Computed values

r²SCAN predicts that monoclinic HfO2 (space group P21/c) (at 600 K) has a median free path (heat carriers) of 15 nm, a median speed (heat carriers) of 2.9 km/s and a median lifetime (heat carriers) of 5.1 ps.